Simulation summary

Sn3Ge5Se5Te3 in Pm, neutral Ge vacancy (site 1 of 5), 32-atom cell
functional: HSE06 hybrid DFT
calculated E_gap (HOMO-LUMO): 0.000 eV

PdZrSi in Pnma
functional: optB88-vdW
calculated E_gap (HOMO-LUMO): 0.000 eV